Bi3 Sm1 [Pm3̄m], compare: mixture by RPBE (remark: 4f levels left out) -> electronic band gap from the Hammer–Hansen–Nørskov (RPBE) functional 0.00 eV